Calculated properties

- ScRhAg2 (space group No. 139): DFT-PBEsol orientation-averaged ρλ product 16.35 10⁻¹⁶ Ω m², in-plane ρλ product 21.56 10⁻¹⁶ Ω m², c-axis resistivity–mean free path product 11.02 10⁻¹⁶ Ω m², Poisson's ratio (Hill) 0.325